DFT results

Ba$_{2}$Pd$_{3}$Ga (Cmcm, #63) | DFT-r2SCAN | partial DOS of Ba 5d states at E$_{F}$ per eV and Ba atom: 0.39 | partial DOS of Pd 4d states at E$_{F}$ per eV and Pd atom: 0.10 | partial DOS of Ga 4s states at E$_{F}$ per eV and Ga atom: 0.12 | partial DOS of Ga 4p states at E$_{F}$ per eV and Ga atom: 0.41
Ni$_{5}$Ir$_{4}$Si$_{4}$ (I4/m, #87) | DFT-r2SCAN | partial DOS of Ni 3d states at E$_{F}$ per eV and Ni atom: 0.68 | partial DOS of Ir 5d states at E$_{F}$ per eV and Ir atom: 0.66 | partial DOS of Si 3p states at E$_{F}$ per eV and Si atom: 0.22
YMgCo2Ni2 (Imm2) | DFT-r2SCAN | partial DOS of Y 4d states at E$_{F}$ per eV and Y atom: 0.30 | partial DOS of Co 3d states at E$_{F}$ per eV and Co atom: 0.56 | partial DOS of Ni 3d states at E$_{F}$ per eV and Ni atom: 0.27
orthorhombic PdSe$_{2}$ | r²SCAN+rVV10 | partial DOS of Pd 4d states at E$_{F}$ per eV and Pd atom: 0.045 | partial DOS of Se 4p states at E$_{F}$ per eV and Se atom: 0.034
SrCuMnSe3 (P21/m) | DFT-r2SCAN | partial DOS of Sr 4d states at E$_{F}$ per eV and Sr atom: 0.14 | partial DOS of Cu 3d states at E$_{F}$ per eV and Cu atom: 0.34 | partial DOS of Mn 3d states at E$_{F}$ per eV and Mn atom: 0.49 | partial DOS of Se 4p states at E$_{F}$ per eV and Se atom: 0.57
BaCo$_{12}$B$_{6}$ (R$\bar{3}$m, #166) | DFT-r2SCAN | partial DOS of Ba 5d states at E$_{F}$ per eV and Ba atom: 0.21 | partial DOS of Co 3d states at E$_{F}$ per eV and Co atom: 0.55 | partial DOS of B 2p states at E$_{F}$ per eV and B atom: 0.15
Na$_{3}$YbF$_{7}$ (Cm, #8) | DFT-r2SCAN | partial DOS of Yb 5d states at E$_{F}$ per eV and Yb atom: 0.003 | partial DOS of Yb 4f states at E$_{F}$ per eV and Yb atom: 0.61 | partial DOS of F 2p states at E$_{F}$ per eV and F atom: 0.21
Y$_{10}$Ge$_{3}$Bi$_{3}$ (P$\bar{6}$2m, #189) | DFT-r2SCAN | partial DOS of Y 4d states at E$_{F}$ per eV and Y atom: 0.95 | partial DOS of Ge 4s states at E$_{F}$ per eV and Ge atom: 0.005 | partial DOS of Ge 4p states at E$_{F}$ per eV and Ge atom: 0.081 | partial DOS of Bi 6s states at E$_{F}$ per eV and Bi atom: 0.006 | partial DOS of Bi 6p states at E$_{F}$ per eV and Bi atom: 0.068
Zr$_{3}$AuZn$_{2}$ (P4/mmm, #123) | DFT-r2SCAN | partial DOS of Zr 4d states at E$_{F}$ per eV and Zr atom: 1.10 | partial DOS of Au 5d states at E$_{F}$ per eV and Au atom: 0.24 | partial DOS of Zn 3d states at E$_{F}$ per eV and Zn atom: 0.010
TiFe$_{2}$Ni$_{9}$ (P4/mmm, #123) | DFT-r2SCAN | partial DOS of Ti 3d states at E$_{F}$ per eV and Ti atom: 0.35 | partial DOS of Fe 3d states at E$_{F}$ per eV and Fe atom: 0.21 | partial DOS of Ni 3d states at E$_{F}$ per eV and Ni atom: 0.65
Ni2Al2Si (Pmmn) | DFT-r2SCAN | partial DOS of Ni 3d states at E$_{F}$ per eV and Ni atom: 0.30 | partial DOS of Al 3p states at E$_{F}$ per eV and Al atom: 0.21 | partial DOS of Si 3p states at E$_{F}$ per eV and Si atom: 0.25
DyNi2Ga3 (P6/mmm) | DFT-r2SCAN | partial DOS of Dy 5d states at E$_{F}$ per eV and Dy atom: 0.52 | partial DOS of Ni 3d states at E$_{F}$ per eV and Ni atom: 0.37 | partial DOS of Ga 4s states at E$_{F}$ per eV and Ga atom: 0.046 | partial DOS of Ga 4p states at E$_{F}$ per eV and Ga atom: 0.19